First-principles data

| compound | symmetry | method | result |
|---|---|---|---|
| ordered BaIn$_{0.5}$Ga$_{1.5}$ | Cm | r2SCAN meta-GGA | C$_{44}$ 33.2 GPa; C$_{55}$ 18.9 GPa; C$_{66}$ 34.1 GPa; C$_{15}$ 8.3 GPa; C$_{25}$ -1.8 GPa; C$_{35}$ 7.7 GPa |
| Ga$_3$Hf$_3$Nb$_2$ | P6$_3$/mcm | r2SCAN meta-GGA | C$_{11}$ 276 GPa; C$_{12}$ 108 GPa; C$_{13}$ 67.3 GPa; C$_{33}$ 283 GPa; C$_{44}$ 89.2 GPa |